Task: estimate the r2SCAN result for IrPt2PdSi4 (space group No. 6).
Answer: volume of the unit cell 118.3 Å³ and number of atoms in the cell 8

Task: estimate the PBEsol result for Au4InSn2Sb (space group No. 25).
Answer: cell volume 171.1 Å³ and number of formula units Z 1

Task: estimate the SevenNet-l3i5 (machine-learned potential) result for Al2PSbO8 (space group No. 65).
Answer: unit-cell volume 224.3 Å³ and number of formula units Z 2

Task: estimate the PBE result for Fe3Si (space group No. 221).
Answer: unit cell volume 46.01 Å³, number of formula units Z 1 and volume per atom 11.50 Å³